DFT results

According to r2SCAN+rVV10, the CaO(110)/Re(0001) interface has a vertical distance across the interface of 2.34 Å.
At the r2SCAN+rVV10 level, Al(111) on NbC(110) (rock salt structure) shows a vertical distance across the interface of 1.90 Å.
According to r2SCAN+rVV10, the CeO₂(110)/TiN(001) interface has a vertical distance across the interface of 1.96 Å.
According to r2SCAN+rVV10, the CuAlO₂(011̄2)/Ag(111) interface has a vertical distance across the interface of 2.40 Å.
According to r2SCAN+rVV10, the LiYF₄(101)/Y(0001) interface has a vertical distance across the interface of 1.71 Å.
At the r2SCAN+rVV10 level, the NaTaO₃(120)/Au(001) interface shows a vertical distance across the interface of 2.00 Å.
According to r2SCAN+rVV10, the LaScO₃(001)/Ca(001) interface has a vertical distance across the interface of 1.67 Å.
According to r2SCAN+rVV10, the MoB₂(101̄4)/Pd(111) interface has a vertical distance across the interface of 1.91 Å.